Simulation summary

When Mg13ZnGe14Sb27P (space group #1) is calculated with HSEsol, the cell volume is 1678 Å³ and the number of formula units Z is 1.

We ran DFT (r2SCAN) on MnPd7 (space group Fm-3m) and found that its unit cell volume is 477.4 Å³ and its number of formula units Z is 4.